Simulation summary

crystal	space group	method	unit cell volume [Å³]	number of atoms in the cell	volume per atom [Å³]
SrLa	P-6m2, no. 187	PET-MAD-S 1.6 (machine-learned potential)	85.15	2	42.57